r2SCAN+rVV10 with HSE06 band edges gives Se(10-10) on a GaPO<sub>4</sub>(0001) substrate a valence offset (film less substrate) of 2.06 eV and a conduction offset (film less substrate) of -3.08 eV. r2SCAN+rVV10 with HSE06 band edges predicts that MoO<sub>3</sub>(100) on a MgGeP<sub>2</sub>(110) substrate has a valence offset (film less substrate) of -1.93 eV and a conduction offset (film less substrate) of -0.81 eV. r2SCAN+rVV10 with HSE06 band edges gives YScO<sub>3</sub>(001) on a Sb<sub>2</sub>S<sub>3</sub>(100) substrate a valence offset (film less substrate) of -1.44 eV and a conduction offset (film less substrate) of 3.08 eV. r2SCAN+rVV10 with HSE06 band edges predicts that P63/m Ba4Ta2O9(0001) on P63/mmc K3Bi(0001) has a valence offset (film less substrate) of -2.64 eV and a conduction offset (film less substrate) of 2.79 eV.